{"formula": "γ-Ni2SiO4", "case": "temperature: 300, grain: 20", "xc": "Boltzmann equation in r2SCAN+U", "remark": "without scattering by spins", "r2SCAN+U BTE lattice thermal conductivity κ_lat at room temperature, averaged over x, y and z [W m⁻¹ K⁻¹]": 28.06, "lattice thermal conductivity along the least conductive direction at room temperature (BTE, r2SCAN+U) [W m⁻¹ K⁻¹]": 28.06, "κ_lat anisotropy ratio (max/min) at room temperature from BTE calculations using r2SCAN with a Hubbard U correction": 1.00, "average lattice thermal conductivity at room temperature for a grain size of 20 nm (r2SCAN+U) [W m⁻¹ K⁻¹]": 7.0}